Simulation summary

Calculations on Ca₂ScSbO₆ [R3, #146] with r2SCANh yield a volume of 12.3 Å³ per atom.
Calculations on CrTeI [I4₁md, #109] with HSE06 yield a theoretical direct gap E_g^dir of 1.39 eV.
With PBEsol with the coupling to phonons, we obtain for LiTc₃Pd₂ [P6̄m2, #187] a γ of 24.72 mJ/(mol K²).
With GGA-PBEsol, we obtain for Se substituting for P (next to 4 B) in B3AlP4 [P-4m2] (12.5% Se) a cell parameter a of 3.353 Å, a c lattice constant of 9.822 Å, a mean dopant-site bond length (CN = 4) of 2.153 Å and a ΔV_atom/V_atom of 2.085 %.